{"formula": "ZrVO₄ (zirconium vanadium oxide)", "sg": "P2/c, monoclinic", "xc": "r2SCAN+U", "isochoric specific heat at 298 K [J/(g K)]": 0.531}
{"formula": "SrMnO₂I", "sg": "Cmcm, orthorhombic", "xc": "r2SCAN+U", "isochoric specific heat at 298 K [J/(g K)]": 0.347}
{"formula": "hexagonal elpasolite Cs₂NaAlF₆", "xc": "DFT-r2SCAN", "isochoric specific heat at 298 K [J/(g K)]": 0.499}
{"formula": "Zn2OSe", "sg": "I-42d", "xc": "DFT-r2SCAN", "isochoric specific heat at 298 K [J/(g K)]": 0.391}
{"formula": "LaCuSe₂ (lanthanum copper selenide)", "sg": "P2₁/c, monoclinic", "xc": "DFT-r2SCAN", "isochoric specific heat at 298 K [J/(g K)]": 0.268}
{"formula": "ordered Ba₀.₂Sr₀.₄Ca₀.₄F₂", "sg": "I4/mmm, tetragonal", "xc": "DFT-r2SCAN", "isochoric specific heat at 298 K [J/(g K)]": 0.578}
{"formula": "Ba2As2O5", "sg": "P21/c", "xc": "DFT-r2SCAN", "isochoric specific heat at 298 K [J/(g K)]": 0.371}
{"formula": "SrCa₂Te₃ (strontium calcium telluride)", "sg": "Immm, orthorhombic", "xc": "r2SCAN+rVV10", "isochoric specific heat at 298 K [J/(g K)]": 0.264}
{"formula": "LiYb₂Cl₅ (lithium ytterbium chloride)", "sg": "C2/c, monoclinic", "xc": "DFT-r2SCAN", "isochoric specific heat at 298 K [J/(g K)]": 0.357}
{"formula": "Y₂TeS₂", "sg": "Immm, orthorhombic", "xc": "r2SCAN+rVV10", "isochoric specific heat at 298 K [J/(g K)]": 0.315}
{"formula": "AgBi4F13", "sg": "I-4", "xc": "DFT-r2SCAN", "isochoric specific heat at 298 K [J/(g K)]": 0.340}
{"formula": "α-SrCN₂", "xc": "DFT-r2SCAN", "isochoric specific heat at 298 K [J/(g K)]": 0.546}